Calculated properties

MnRh2Al3 in P4/mmm / DFT (r2SCAN) / average interband ε₂ between 800 and 2500 nm: 26
Cr₂SrBa₂O₆ in I4/mmm, no. 139 / r²SCAN+U / linear pressure coefficient of E_g: -36.0 meV/GPa / calculated band-gap deformation potential dE_g/d ln V: 4.04 eV / calculated rate of change of the minimum vertical gap with the natural logarithm of volume: 4.04 eV / volume dependence of the magnetic moment, ∂ln m/∂ln V: 0.13 / B: 112 GPa
GaNiY₂ in P2₁/m, no. 11 / DFT (r2SCAN) / single-crystal elastic constant C44: 38.9 GPa / single-crystal elastic constant C55: 23.1 GPa / single-crystal elastic constant C66: 50.1 GPa / single-crystal elastic constant C15: 2.0 GPa / single-crystal elastic constant C25: 2.9 GPa / single-crystal elastic constant C35: 5.9 GPa
AlAsO₄ in Cmcm, no. 63 / DFT (r2SCAN) / zz component of the Al electric-field-gradient tensor in its principal axis system: -3.30 ×10²¹ V/m² / EFG asymmetry parameter η at the Al site: 0.18 / magnitude of the Al quadrupole coupling constant: 11.7 MHz / highest pure quadrupole resonance frequency of aluminum: 3.49 MHz / zz component of the As electric-field-gradient tensor in its principal axis system: 4.86 ×10²¹ V/m² / EFG asymmetry parameter η at the As site: 0.93